Q: What does r²SCAN give for orthorhombic ZrGe2SiO8 (space group Cmm2, no. 35)?
A: The conventional cell volume is 235.1 Å³, the number of formula units Z is 2 and the volume per atom is 9.794 Å³.

Q: What does HSE06+D3 give for tetragonal KCu2PS4 (space group I-42m, no. 121)?
A: The cell volume V is 303.8 Å³ and the number of formula units Z is 2.